crystal & space group & functional & remark & net moment per formula unit [μB] \\
\hline
orthorhombic GdSnGe & Cmcm & r²SCAN & - & 0.00 \\
tetragonal Fe$_{14}$CoNi & I4/mmm & rMS-RPBEl & another spin order may be lower & 37.35 \\
cubic ErMnFe$_{4}$ & F-43m & PBEsol & another spin order may be lower & 12.59 \\
monoclinic NaCaMn$_{2}$O$_{4}$ & C2/m & r²SCAN & the magnetic order is undecided & 1.00 \\